With r²SCAN, we obtain for CuNiBaGe (R3m, no. 160) a spectral reflectance R(λ) at 450 nm of 34 %, a spectral reflectance R(λ) at 550 nm of 51 %, a spectral reflectance R(λ) at 633 nm of 51 % and a spectral reflectance R(λ) at 650 nm of 52 %. Calculations on CoMnGe (P6̄2m, no. 189) with r²SCAN yield a spectral reflectance R(λ) at 450 nm of 54 %, a spectral reflectance R(λ) at 550 nm of 54 %, a spectral reflectance R(λ) at 633 nm of 53 % and a spectral reflectance R(λ) at 650 nm of 53 %. Calculations on CuAsSe (P3̄m1, no. 164) with r²SCAN yield a spectral reflectance R(λ) at 450 nm of 31 %, a spectral reflectance R(λ) at 550 nm of 31 %, a spectral reflectance R(λ) at 633 nm of 38 % and a spectral reflectance R(λ) at 650 nm of 39 %. With r²SCAN, we obtain for Ga₃Y₂Si (Pmm2, no. 25) a spectral reflectance R(λ) at 450 nm of 50 %, a spectral reflectance R(λ) at 550 nm of 58 %, a spectral reflectance R(λ) at 633 nm of 60 % and a spectral reflectance R(λ) at 650 nm of 59 %. Calculations on Fe₃Mg₄Yb₄H₂₂ (P4̄3m, no. 215) with r²SCAN yield a spectral reflectance R(λ) at 450 nm of 17 %, a spectral reflectance R(λ) at 550 nm of 15 %, a spectral reflectance R(λ) at 633 nm of 17 % and a spectral reflectance R(λ) at 650 nm of 17 %. With r²SCAN, we obtain for AlGa₂Mg (Pnma, no. 62) a spectral reflectance R(λ) at 450 nm of 81 %, a spectral reflectance R(λ) at 550 nm of 78 %, a spectral reflectance R(λ) at 633 nm of 76 % and a spectral reflectance R(λ) at 650 nm of 76 %. Calculations on RuRhTe₄ (P2₁/c, no. 14) with r²SCAN yield a spectral reflectance R(λ) at 450 nm of 48 %, a spectral reflectance R(λ) at 550 nm of 50 %, a spectral reflectance R(λ) at 633 nm of 47 % and a spectral reflectance R(λ) at 650 nm of 47 %. Calculations on LaMgIrSi2 (I-4m2) with r²SCAN yield a spectral reflectance R(λ) at 450 nm of 42 %, a spectral reflectance R(λ) at 550 nm of 48 %, a spectral reflectance R(λ) at 633 nm of 46 % and a spectral reflectance R(λ) at 650 nm of 45 %. Calculations on Cu₃Te₂ (P2₁/m, no. 11) with r²SCAN yield a spectral reflectance R(λ) at 450 nm of 37 %, a spectral reflectance R(λ) at 550 nm of 31 %, a spectral reflectance R(λ) at 633 nm of 24 % and a spectral reflectance R(λ) at 650 nm of 23 %. Calculations on PuScSe₂ (R3̄m, no. 166) with r²SCAN yield a spectral reflectance R(λ) at 450 nm of 17 %, a spectral reflectance R(λ) at 550 nm of 47 %, a spectral reflectance R(λ) at 633 nm of 57 % and a spectral reflectance R(λ) at 650 nm of 58 %. Calculations on MgLa₃O (Pmmm, no. 47) with r²SCAN+rVV10 yield a spectral reflectance R(λ) at 450 nm of 55 %, a spectral reflectance R(λ) at 550 nm of 63 %, a spectral reflectance R(λ) at 633 nm of 64 % and a spectral reflectance R(λ) at 650 nm of 64 %. With r²SCAN, we obtain for Zn₂Ni₃Mn (P4/mmm, no. 123) a spectral reflectance R(λ) at 450 nm of 45 %, a spectral reflectance R(λ) at 550 nm of 52 %, a spectral reflectance R(λ) at 633 nm of 58 % and a spectral reflectance R(λ) at 650 nm of 59 %. With r²SCAN, we obtain for Sn₄Pd₂La₃ (C2/m, no. 12) a spectral reflectance R(λ) at 450 nm of 46 %, a spectral reflectance R(λ) at 550 nm of 48 %, a spectral reflectance R(λ) at 633 nm of 48 % and a spectral reflectance R(λ) at 650 nm of 48 %. With r²SCAN, we obtain for IrRuLa₂Ge₄ (Amm2, no. 38) a spectral reflectance R(λ) at 450 nm of 39 %, a spectral reflectance R(λ) at 550 nm of 45 %, a spectral reflectance R(λ) at 633 nm of 50 % and a spectral reflectance R(λ) at 650 nm of 51 %. Calculations on Mn3Pt (P-4m2) with r²SCAN yield a spectral reflectance R(λ) at 450 nm of 51 %, a spectral reflectance R(λ) at 550 nm of 49 %, a spectral reflectance R(λ) at 633 nm of 48 % and a spectral reflectance R(λ) at 650 nm of 50 %. Calculations on SnPd₂IrSc₄ (R3̄m, no. 166) with r²SCAN yield a spectral reflectance R(λ) at 450 nm of 37 %, a spectral reflectance R(λ) at 550 nm of 40 %, a spectral reflectance R(λ) at 633 nm of 50 % and a spectral reflectance R(λ) at 650 nm of 52 %. With r²SCAN+rVV10, we obtain for Bi₁₂Pt₄Sr (Im3̄, no. 204) a spectral reflectance R(λ) at 450 nm of 56 %, a spectral reflectance R(λ) at 550 nm of 61 %, a spectral reflectance R(λ) at 633 nm of 62 % and a spectral reflectance R(λ) at 650 nm of 62 %. Calculations on NiNb₃B₇ (Cmcm, no. 63) with r²SCAN yield a spectral reflectance R(λ) at 450 nm of 53 %, a spectral reflectance R(λ) at 550 nm of 58 %, a spectral reflectance R(λ) at 633 nm of 61 % and a spectral reflectance R(λ) at 650 nm of 61 %. Calculations on ordered Cu₃Ge₀.₇₅Si₀.₂₅ (P4/mmm, no. 123) with r²SCAN yield a spectral reflectance R(λ) at 450 nm of 43 %, a spectral reflectance R(λ) at 550 nm of 75 %, a spectral reflectance R(λ) at 633 nm of 88 % and a spectral reflectance R(λ) at 650 nm of 88 %. Calculations on Ca4PtAg3 (Pm) with r²SCAN yield a spectral reflectance R(λ) at 450 nm of 51 %, a spectral reflectance R(λ) at 550 nm of 62 %, a spectral reflectance R(λ) at 633 nm of 61 % and a spectral reflectance R(λ) at 650 nm of 61 %. With r²SCAN, we obtain for Ba2AgO2F2 (I4/mmm) a spectral reflectance R(λ) at 450 nm of 5 %, a spectral reflectance R(λ) at 550 nm of 7 %, a spectral reflectance R(λ) at 633 nm of 20 % and a spectral reflectance R(λ) at 650 nm of 22 %. With r²SCAN, we obtain for In₂MgSr (P4/mmm, no. 123) a spectral reflectance R(λ) at 450 nm of 61 %, a spectral reflectance R(λ) at 550 nm of 57 %, a spectral reflectance R(λ) at 633 nm of 70 % and a spectral reflectance R(λ) at 650 nm of 72 %. Calculations on GaCu₃Pd₄ (I4/mmm, no. 139) with r²SCAN yield a spectral reflectance R(λ) at 450 nm of 52 %, a spectral reflectance R(λ) at 550 nm of 60 %, a spectral reflectance R(λ) at 633 nm of 64 % and a spectral reflectance R(λ) at 650 nm of 64 %. Calculations on RhRuSi₂ (Cm, no. 8) with r²SCAN yield a spectral reflectance R(λ) at 450 nm of 49 %, a spectral reflectance R(λ) at 550 nm of 44 %, a spectral reflectance R(λ) at 633 nm of 42 % and a spectral reflectance R(λ) at 650 nm of 43 %.